Computed values

Crystal  Symmetry  Case  Method  Softest optical mode frequency at q = 0 (negative if unstable) [cm⁻¹]
SiTe  #36  -3% biaxial strain in the (010) plane, other dimensions held  HSE06+D3(BJ)  67.37
MnCoNiIn  #216  -  PET-OMat-S (machine-learned potential)  188.2
TiCrSi3C5  #156  -  HSE  88.25
Sb3GaN4  #156  -  GGA-PBEsol  53.32